Calculated properties

When MnBa₂As₂ (Ibam) is calculated with r2SCAN+rVV10 and PBEsol+U, the ν of the strongest IR band is 99 cm^-1, the integrated molar absorption coefficient of the strongest IR band is 259 km/mol, the IR intensity summed over all modes is 1199 km/mol and the highest polar LO phonon frequency is 221 cm^-1.
When Bi₄Mg₂YBa₂ (C2/m) is calculated with r2SCAN+rVV10, the volume-normalized absorption cross section of a small nanosphere in water (400–700 nm) is 9.4 μm²/μm³ and the volume-normalized absorption cross section of a small nanosphere in water (700–1350 nm) is 4.7 μm²/μm³.
We ran vdW-DF-cx on NiSr₃N₂O (P4/mmm) (+1.5% biaxial strain in the (001) plane) and found that its magnetization M is 0.00 Bohr magnetons per atom.
We ran r2SCAN with HSE06 band edges on interstitial La in H-type La2Si2O7 (P-1) (remark: further charges may be stable) and found that its 0–0 transition energy for hole capture starting from charge state +2 is 4.58 eV, its dFC (hole capture, initial charge state +2) is 0.75 eV, its average vibrational quantum for hole capture by a center of charge +2 is 64 meV, its S (Huang–Rhys, lower bound) for h⁺ capture at q = +2 is 11.6, its classical energy barrier for hole capture by multiphonon emission at charge +2 is 4.90 eV and its emission peak energy for radiative hole capture in charge state +2 is 3.83 eV.
We ran DFT (r2SCAN) on GaLaGeO₅ (Pbam) and found that its incompressibility is 181 GPa.
When ordered In₀.₂₅Ga₀.₇₅Sb (P4̄3m) is calculated with r2SCAN+rVV10, the 5s-projected electron count per Sb site in the occupied bands is 1.4, the mean energy of the filled antimony 5s states measured from the valence band edge is -9.61 eV, the 5p-projected electron count per Sb site in the occupied bands is 3.4 and the mean energy of the filled antimony 5p states measured from the valence band edge is -2.92 eV.
When Al₇Mo₆ (R3̄m) is calculated with DFT (r2SCAN), the E_form is -0.15 eV/atom.
When C₆H₉IO₄ (P2₁2₁2₁) is calculated with r2SCAN+rVV10, the theoretical minimum direct band gap is 3.82 eV and the theoretical band gap including spin-orbit coupling is 3.61 eV.
When ZnMg₃CsPAs₂ (Pmm2) (-1.5% biaxial strain in the (010) plane, other dimensions held) is calculated with DFT (LDA), the electron effective mass m* is 0.25 m0.
When cubic La₂O₃(110) with a hexagonal MoP(101̄0) overlayer is calculated with r2SCAN+rVV10 (remark: this method failed a lab check: work of separation), the work of separation is 1.16 J m-2.
We ran DFT (r2SCAN) on the 119Sn Mössbauer spectrum of Ca2AgSn (Fm-3m) and found that its chemical isomer shift of tin relative to SnO₂ or CaSnO₃ is 1.98 mm/s and its quadrupolar splitting for Sn is 0.00 mm/s.
When the SnPb₂S₂Te(101̄0) surface (P3̄m1) (3.7 Å film) is calculated with DFT (r2SCAN) (remark: doubtful: the cell's symmetry or starting geometry may have kept it from a lower structure), the surface energy is 0.45 J m-2.